Computed values

| crystal | symmetry | case | functional | result | experiment |
|---|---|---|---|---|---|
| Al3PAs2 | P3m1, No. 156 | - | PET-OMAD-S (machine-learned potential) | lowest q = 0 optical phonon frequency ν_opt (minus sign if imaginary) 59.95 cm^-1; mean linear expansion coefficient α at 300 K 3.571 ×10⁻⁶ K⁻¹; basal-plane linear expansion coefficient α_⊥ at 300 K 4.163 ×10⁻⁶ K⁻¹; linear thermal expansion coefficient parallel to the c axis at 300 K 2.387 ×10⁻⁶ K⁻¹; heat-capacity-weighted average of the mode Grüneisen parameters at 300 K 0.473; isobaric heat capacity C_p at T = 300 K 130.50 J/(mol K) | - |
| CsCl-type YZn | - | - | PBEsol | mean linear expansion coefficient α at 300 K 12.09 ×10⁻⁶ K⁻¹; heat-capacity-weighted average of the mode Grüneisen parameters at 300 K 1.278; isobaric heat capacity C_p at T = 300 K 50.62 J/(mol K); entropy at 298.15 K 84.00 J/(mol K) | - |
| lonsdaleite (carbon) (C) | P63/mmc, No. 194 | - | PBEsol | entropy at 298.15 K 2.428 J/(mol K) | C (graphite, P63/mmc): standard entropy 5.686 J/(mol K) (298 K) |
| NaFe2Al6Si3 | P6/mmm, No. 191 | element: Si | PBEsol, harmonic | upper bound over lower bound of the lowest phononic bandgap from DFT-PBEsol (taken as 1 without a gap) 1.36; ZPE (PBEsol) 47.1 meV per atom; S_vib (298 K, PBEsol) 284 J/(mol K); average Si vibrational frequency (PBEsol) 278 cm^-1; Si-sublattice mean force constant with the PBEsol functional 160 N/m; DFT-PBEsol per-axis ⟨u²⟩^(1/2) of Si at T = 0 K 0.0526 Å | - |